{"compound": "CsVTeSe2", "space_group": "P-1", "method": "r²SCAN", "unit-cell volume [Å³]": 337.6, "number of formula units Z": 2, "volume per atom [Å³]": 33.76}
{"compound": "simple cubic antimony", "method": "PBEsol", "unit cell volume [Å³]": 28.75, "number of atoms in the cell": 1, "volume per atom [Å³]": 28.75}
{"compound": "BaAgAl2Sn", "space_group": "I4mm", "method": "r²SCAN", "unit-cell volume (10 atoms) [Å³]": 250.0}
{"compound": "CuPt-ordered Ga2SbAs", "space_group": "R3m", "method": "r2SCAN+rVV10", "unit cell volume (hexagonal axes) [Å³]": 305.6, "number of atoms in the cell": 12, "volume per atom [Å³]": 25.47}
{"compound": "Al3PTe2", "space_group": "I4/mmm", "method": "HSE06", "remark": "doubtful: it relaxed to a cell whose proportions differ from the given one's by over 8%", "conventional cell volume [Å³]": 280.7, "number of atoms in the cell": 12}
{"compound": "La2AlSbTe6", "space_group": "Cm", "method": "MACE-MPA-0+D3(BJ) (machine-learned potential)", "volume of the unit cell [Å³]": 692.5, "number of formula units Z": 2}
{"compound": "CrSb3SeS7", "space_group": "R3m", "method": "r2SCAN+rVV10", "volume of the unit cell (hexagonal axes) [Å³]": 815.7, "number of atoms in the cell": 36, "volume per atom [Å³]": 22.66}
{"compound": "Zr4Nb3N7", "space_group": "C2/m", "method": "PBEsol", "unit cell volume [Å³]": 315.4, "number of atoms in the cell": 28}
{"compound": "Pt2ZnGa2", "space_group": "P-3m1", "method": "HSE06", "cell volume (5 atoms) [Å³]": 81.49, "volume per atom [Å³]": 16.30}
{"compound": "Na3Cl2F", "space_group": "I4/mmm", "method": "MS2", "unit cell volume (12 atoms) [Å³]": 230.6, "volume per atom [Å³]": 19.22}
{"compound": "La3Al5SiO14", "space_group": "P3", "method": "r²SCAN", "cell volume V [Å³]": 280.6, "number of formula units Z": 1, "volume per atom [Å³]": 12.20}
{"compound": "ScNbSe4", "space_group": "P4_122", "method": "r2SCAN+rVV10", "cell volume V [Å³]": 586.3, "number of formula units Z": 4}
{"compound": "CsY4TaO9", "space_group": "P21/m", "method": "r2SCAN+rVV10", "conventional cell volume (60 atoms) [Å³]": 877.2}
{"compound": "CdZn2PAs", "space_group": "P4mm", "method": "PET-OMat-S (machine-learned potential)", "unit cell volume [Å³]": 108.6, "number of atoms in the cell": 5}
{"compound": "GeBiSbS4", "space_group": "I-4m2", "method": "PBE", "cell volume V (Z = 2) [Å³]": 348.7}
{"compound": "Zr3Co2Ga3", "space_group": "P-62m", "method": "r²SCAN", "volume of the unit cell (8 atoms) [Å³]": 133.1}